{"formula": "BaNiPdSi", "sg": "No. 160", "case": "in the BaPdNiGa lattice", "xc": "DFT-PBEsol", "(ρλ)_c [10⁻¹⁶ Ω m²]": 72.88}
{"formula": "C2WZr2", "sg": "No. 160", "case": "in the Ti2WC2 lattice", "xc": "DFT-r2SCAN", "(ρλ)_c [10⁻¹⁶ Ω m²]": 21.88}
{"formula": "Mo2N", "sg": "No. 194", "xc": "DFT-r2SCAN", "(ρλ)_c [10⁻¹⁶ Ω m²]": 6.367}
{"formula": "In2Ni2Sr", "sg": "No. 139", "xc": "DFT-r2SCAN", "(ρλ)_c [10⁻¹⁶ Ω m²]": 13.34}
{"formula": "BaMg2Zn2", "sg": "No. 139", "xc": "DFT-r2SCAN", "(ρλ)_c [10⁻¹⁶ Ω m²]": 15.51}
{"formula": "AsB3N2", "sg": "No. 156", "xc": "DFT-PBEsol", "(ρλ)_c [10⁻¹⁶ Ω m²]": 25.94}
{"formula": "CTiW", "sg": "No. 164", "xc": "DFT-r2SCAN", "(ρλ)_c [10⁻¹⁶ Ω m²]": 20.19}
{"formula": "TaMo4", "sg": "I4/mmm", "xc": "DFT-PBEsol", "(ρλ)_c [10⁻¹⁶ Ω m²]": 9.388}
{"formula": "MgLuNi2P2", "sg": "P-3m1", "case": "on the lattice of MgLaNi2P2", "xc": "DFT-PBEsol", "(ρλ)_c [10⁻¹⁶ Ω m²]": 11.91}
{"formula": "IrPtRh2", "sg": "No. 119", "xc": "DFT-PBEsol", "remark": "doubtful", "(ρλ)_c [10⁻¹⁶ Ω m²]": 4.879}
{"formula": "PdZnZr4", "sg": "No. 123", "xc": "DFT-r2SCAN", "(ρλ)_c [10⁻¹⁶ Ω m²]": 20.92}
{"formula": "Ag2ScZn3", "sg": "No. 191", "case": "in the ScPd2Zn3 lattice", "xc": "DFT-PBEsol", "(ρλ)_c [10⁻¹⁶ Ω m²]": 10.00}